Simulation summary

crystal, space group, functional, result
Pb2NpTeO8, P21/c, r²SCAN, volume of the conventional unit cell (24 atoms) 355.2 Å³
Y2Ge2O7, "C2/m, no. 12", HSE, unit cell volume 309.8 Å³; number of atoms in the cell 22
Rb2SiSe4, "C2/m, no. 12", r²SCAN+rVV10, cell volume V 896.0 Å³; number of atoms in the cell 28
KNi2S3 (potassium nickel sulfide), "P-3m1, no. 164", r²SCAN, unit cell volume (Z = 2) 246.5 Å³
Zn3Cd2S3Se2, "R3m, no. 160", LDA, unit cell volume (hexagonal axes) 663.5 Å³; number of formula units Z 3
Mn3Co3Ni2N2 (manganese cobalt nickel nitride), "P-4m2, no. 115", PET-OMat-S (machine-learned potential), conventional cell volume (10 atoms) 103.8 Å³; volume per atom 10.38 Å³
Ge5Si, "C2/m, no. 12", HSE, unit-cell volume 537.9 Å³; number of formula units Z 4
La6MoO12, R-3, MACE-MPA-0 (machine-learned potential), volume of the conventional unit cell (hexagonal axes) 926.2 Å³; number of atoms in the cell 57; volume per atom 16.25 Å³